At the DD-RSH-CAM level, C on the N site (CN) in triclinic N2 O1 Sr1 W1 (P1, #1) (position 1a, x/a = 1.0, y/b = 0.03, z/c = 0.5) shows a transition level ε(0/−) measured from the VBM of 0.80 eV and a transition level ε(0/−) measured down from the CBM of 0.72 eV. According to PBE0, Ba on Hf's site next to Ca on Hf's site in monoclinic HfO2 (P21/c) (remark: the host may rearrange around Ba_Hf–Ca_Hf(-2)) has a transition level ε(2−/4−) measured from the VBM of 2.73 eV. According to r2SCAN with HSE06 band edges, Co on Cu's site in CuInSeS (Cc) (remark: further charges may be stable) has a transition level ε(+/0) measured from the VBM of 0.93 eV and a transition level ε(+/0) measured down from the CBM of 0.07 eV. At the HSE06 hybrid DFT level, Sr on the Rb site (SrRb) in hexagonal Rb3Sb (P6_3/mmc, #194) (crystallographic site 2b, atomic coordinates (0, 0, 0.25)) shows a transition level ε(+/0) measured from the VBM of 0.63 eV and a transition level ε(+/0) measured down from the CBM of 0.02 eV. According to HSE06 hybrid DFT, interstitial H in CsOH·3H2O (P21/c) has a transition level ε(+/−) measured from the VBM of 4.62 eV and a transition level ε(+/−) measured down from the CBM of 1.89 eV. At the HSE06 hybrid DFT level, a vacancy on the Si sublattice (VSi) in tetragonal Ag2 Si1 Te4 Zn1 (I-4, #82) (remark: further charges may be stable) shows a transition level ε(2+/0) measured from the VBM of 0.42 eV, a transition level ε(2+/0) measured down from the CBM of 1.14 eV, a transition level ε(0/2−) measured from the VBM of 0.76 eV, a transition level ε(0/2−) measured down from the CBM of 0.80 eV, a transition level ε(2−/3−) measured from the VBM of 1.14 eV and a transition level ε(2−/3−) measured down from the CBM of 0.42 eV. At the r2SCAN with HSE06 band edges level, a vacancy on the Mg sublattice (VMg) in orthorhombic Cd2 Mg1 S3 (Imm2, #44) (remark: further charges may be stable) shows a transition level ε(4+/2+) measured from the VBM of 0.10 eV, a transition level ε(4+/2+) measured down from the CBM of 2.67 eV, a transition level ε(−/2−) measured from the VBM of 1.59 eV and a transition level ε(−/2−) measured down from the CBM of 1.19 eV. At the HSE06 hybrid DFT level, Te on the Sb site (TeSb) in zinc-blende AlSb (remark: further charges may be stable) shows a transition level ε(+/0) measured from the VBM of 1.73 eV and a transition level ε(+/0) measured down from the CBM of 0.04 eV. In experiments on AlSb (F-43m), the defect level below the conduction band is 0.068 eV (for Te, donor) and the defect level below the conduction band is 71.3 meV (for Te, donor, ground state, measured transition plus calculated 2p± binding energy, far-infrared absorption).